Formula  Symmetry  Method  CIELAB lightness L*  Color coordinate a*  b* value  C* value in CIELAB color space
Y₅Sb₄Te  I4/mmm  r2SCAN+rVV10  68  0.00  1  1
Mg₂AuGa₃  Pmm2  r²SCAN  90  -1  3  3
La₄BiTeS₂  Imma  r2SCAN+rVV10  58  -2  -4  5
B32 LiGa  -  r²SCAN  80  -1  -3  3
Zr₃Nb₂Ir₃  P6₃/mcm  r²SCAN  79  -1  2  2
BaCa₂Zn  I4/mmm  r²SCAN  84  3  14  14
Au₂Be  I4/mmm  r²SCAN  93  -2  19  19
CaPdZn₂  Pnma  r²SCAN  82  2  5  6
Li₄Mg₂HgTl  P4̄m2  r²SCAN  65  25  -30  39
Ba₃Mg₂Ag₄  C2/m  r²SCAN  85  -2  10  10